DFT results

At the r2SCAN level, AuGeTe (Pca21) shows a distance to the convex hull of 44 meV/atom, a crystal binding energy relative to isolated atoms of 3.22 eV/atom, a DOS at E$_F$ of 0.48 per eV per atom, a bare Sommerfeld coefficient of 3.39 mJ/(mol K²), a theoretical density of 9.33 g cm⁻³ and a DFT+SOC formation energy of -0.039 eV/atom.
At the r2SCAN level, La$_2$CoAl$_4$Ge$_2$ (lanthanum cobalt aluminum germanide) (I4/mmm) shows a distance to the convex hull of 33 meV/atom, a crystal binding energy relative to isolated atoms of 4.50 eV/atom, a DOS at E$_F$ of 0.27 per eV per atom, a bare Sommerfeld coefficient of 5.67 mJ/(mol K²) and a theoretical density of 5.41 g cm⁻³.